formula & space group & theory & unit cell volume (hexagonal axes, Z = 3) [Å³] & volume per atom [Å³] \\
\hline
rhombohedral Pb4HgSSe4 & R3m & r²SCAN & 1080 & 35.99 \\